MgSe (R-3m)
functional: r²SCAN+rVV10
volume of the unit cell (hexagonal axes): 349.3 Å³
number of formula units Z: 6

magnesium zinc bismuth iodide (MgZnBiI) (P3m1)
functional: GGA-PBEsol
volume of the conventional unit cell (4 atoms): 141.9 Å³